[r²SCAN] TlCo4S4 [Cmmm]: magnetic moment = 2.10 μB/formula unit
[r²SCAN] SrPtO3 [Pm-3m]: total spin moment = 0.00 μB/formula unit
[HSE06] FeCo3Ga4 [P4/mmm] (remark: doubtful: the cell isn't fully relaxed; other calculations of this phase find no net moment): net moment = 5.97 μB/formula unit
[HSE06+D3] In(SeO4)(OH) [P212121]: total magnetic moment = 0.00 μB/formula unit
[r²SCAN] CuAc2O4 [I4/mmm]: net magnetic moment = 0.00 μB per formula unit
[r²SCAN] Y2CF [R-3m]: net magnetic moment = 0.00 μB/formula unit
[r²SCAN] MnFeGa2 [I4/mmm]: total spin moment = 0.00 μB/formula unit
[r²SCAN] ZrMnGaC [P-6m2] (remark: another spin order may be lower): magnetic moment per formula unit = 2.50 μB
[r2SCAN+rVV10] Ca2CuSi [R3m]: magnetic moment = 0.2 μB per formula unit
[r²SCAN] ScNiAs [F-43m]: total spin moment = 0.00 μB/formula unit
[r²SCAN] Gd2CHF [P3m1]: magnetic moment = 0.00 μB per formula unit
[r²SCAN] CaMgAl4C4 [P-3m1]: magnetic moment = 0.00 μB/formula unit